Calculated properties

trigonal GaAl2P2As (No. 156) by r2SCAN -> unit-cell volume (Z = 1) 127.2 Å³, volume per atom 21.19 Å³
hexagonal MnIn (No. 191) by HSE06 -> cell volume 136.4 Å³, number of formula units Z 3, volume per atom 22.73 Å³
NaScHfTiO6 (F-43m) by r2SCAN -> unit cell volume (Z = 4) 483.2 Å³
orthorhombic YIrGe (No. 62) by r2SCAN -> unit cell volume (12 atoms) 224.0 Å³, volume per atom 18.67 Å³
tetragonal KLiZnSe2 (No. 119) by r2SCAN -> unit-cell volume (Z = 2) 232.0 Å³
bcc Na by r²SCAN, at 300 K with vibrations -> cell volume V (2 atoms) 79.12 Å³, volume per atom 39.56 Å³
rhombohedral PtPdNi4 (No. 166) by PET-OMat-S (machine-learned potential) -> unit cell volume (hexagonal axes) 240.7 Å³, number of atoms in the cell 18, volume per atom 13.37 Å³
cubic Mg2PbO4 (No. 227) by MACE-MPA-0 (machine-learned potential) -> unit cell volume (56 atoms) 695.3 Å³, volume per atom 12.42 Å³
hexagonal Hf3C2Sb (No. 194) by BEEF-vdW -> conventional cell volume (12 atoms) 189.4 Å³
orthorhombic BaSbF (No. 44) by rev-vdW-DF2 -> cell volume 345.4 Å³, number of formula units Z 4
orthorhombic La2AgMg (No. 38) by HSE06 -> cell volume V 239.4 Å³, number of atoms in the cell 8
monoclinic Bi2TaNbO8 (No. 3) by WC -> volume of the conventional unit cell 157.9 Å³, number of formula units Z 1
tetragonal TiNbCo2Cu (No. 136) by PET-OMat-S (machine-learned potential) -> unit cell volume 275.9 Å³, number of atoms in the cell 20
orthorhombic MgBe2O3 (No. 60) by r2SCAN -> unit cell volume (24 atoms) 196.3 Å³
rhombohedral Mg2InN (No. 166) by PBEsol -> unit cell volume (hexagonal axes, 12 atoms) 201.6 Å³
trigonal V2ReO6 (No. 162) by r2SCAN -> conventional cell volume (Z = 1) 90.18 Å³, volume per atom 10.02 Å³
rhombohedral Rb4Tb3NpS8 (No. 166) by r²SCAN+rVV10 -> unit cell volume (hexagonal axes) 1320 Å³, number of atoms in the cell 48
rhombohedral La9Ni2As8 (No. 166) by r2SCAN -> conventional cell volume (hexagonal axes, Z = 3) 1597 Å³
Na2PbSnO4 (P-6m2) by PBEsol -> unit-cell volume (8 atoms) 127.3 Å³
OsGaO4 (P21/c) by PBEsol -> unit cell volume (12 atoms) 125.2 Å³
tetragonal K2OsH5Br (No. 107) by PBE (remark: not the ground state) -> unit-cell volume (Z = 2) 329.9 Å³, volume per atom 18.33 Å³
tetragonal LuSb2O4I (No. 123) by r2SCAN -> conventional cell volume 136.4 Å³, number of atoms in the cell 8
tetragonal RhCu6Au (No. 123) by r2SCAN -> unit cell volume (Z = 1) 100.6 Å³
tetragonal Na2TmTl5 (No. 123) by r2SCAN -> cell volume V 213.5 Å³, number of formula units Z 1